DFT results

Q: What does PBE+D3(BJ) give for Ge3S4Se2 in No. 164?
A: The unit-cell volume (9 atoms) is 182.9 Å³.

Task: estimate the DFT-r2SCAN result for ZrTaTi2Ge2 in No. 99.
Answer: conventional cell volume 102.4 Å³ and number of formula units Z 1

Task: estimate the GFN1-xTB (tight binding) result for In2AsP in Cm.
Answer: conventional cell volume (16 atoms) 435.8 Å³

Q: What does DFT-r2SCAN give for Pt6Tl2P in No. 139?
A: The cell volume V is 315.4 Å³, the number of formula units Z is 2 and the volume per atom is 17.52 Å³.

Q: What does DFT (LDA) give for SrAuAg2 in No. 160?
A: The unit cell volume (hexagonal axes, 12 atoms) is 276.1 Å³.

Task: estimate the r²SCAN+rVV10 result for Ag2BeGeS4 in No. 82.
Answer: cell volume V (16 atoms) 311.8 Å³

Q: What does DFT-HSE06 give for MgZn2Se2Te in No. 44?
A: The cell volume V (12 atoms) is 314.4 Å³.

Task: estimate the r²SCAN+U result for Y2MnFeO6 in No. 14.
Answer: cell volume 226.0 Å³ and number of formula units Z 2

Task: estimate the DFT-r2SCAN result for Mg2SeS in R-3m.
Answer: volume of the conventional unit cell (hexagonal axes, 12 atoms) 227.0 Å³

Task: estimate the DFT-r2SCAN result for NiPtAu2Sn6 in P21/c.
Answer: conventional cell volume 444.8 Å³ and number of formula units Z 2

Task: estimate the DFT-PBEsol result for SmYO2Br2 in No. 74.
Answer: unit cell volume 490.0 Å³ and number of formula units Z 4

Task: estimate the DFT-PBE result for KI4 in P4/mcc.
Answer: cell volume V (Z = 2) 477.9 Å³